Computed values

MgZnS2 (magnesium zinc sulfide) (No. 33) by HSE06 => high-frequency dielectric constant ε∞ 4.34, optical index n 2.08, optical birefringence 0.023, reflectivity below the band gap 0.124, electronic polarizability αe 10.6 Å³ per formula unit
GaAlP2 (gallium aluminum phosphide) (No. 122) by r2SCAN => E_hull 4 meV/atom, cohesive energy Ec 3.93 eV per atom, density 3.23 g/cm3
Y32RhBi15Sb16 (yttrium rhodium bismuth antimonide) (No. 221), (100) face by r2SCAN => non-dissociative N2 adsorption energy with the r2SCAN functional -1.52 eV
C12H8O10P2W2 (No. 2) by HSE06 => calculated bandgap 3.56 eV